monoclinic ReMoSbS2 [Pm] was studied in MACE-MPA-0 (machine-learned potential), where its volume of the conventional unit cell equals 188.4 Å³ and its number of formula units Z equals 2.
Within r²SCAN, trigonal Tl2LiMnH6 [P-3m1] is found to have a volume of the conventional unit cell of 128.9 Å³ and a number of formula units Z of 1.
orthorhombic RhPd6Pt2 [Immm] was studied in HSE, where its volume of the conventional unit cell (Z = 2) equals 265.7 Å³ and its volume per atom equals 14.76 Å³.
orthorhombic MnNb2Ge [Ama2] was studied in HSEsol (remark: doubtful: a missing or small moment may come from starting with too little spin, or none), where its volume of the conventional unit cell equals 232.2 Å³ and its number of formula units Z equals 4.
tetragonal Al2PAs [P-4m2] was studied in r²SCAN, where its volume of the conventional unit cell equals 86.52 Å³ and its number of atoms in the cell equals 4.
trigonal Sb2GaP2As [P3m1] was studied in PBE+D3(BJ), where its volume of the conventional unit cell equals 164.5 Å³ and its number of atoms in the cell equals 6.
Within r²SCAN, tetragonal Gd2RuPt [P4/mmm] is found to have a volume of the conventional unit cell of 83.32 Å³ and a number of atoms in the cell of 4.
Within GGA-PBEsol, rhombohedral LaLi6Sc [R-3m] is found to have a volume of the conventional unit cell (hexagonal axes) of 539.0 Å³ and a number of atoms in the cell of 24.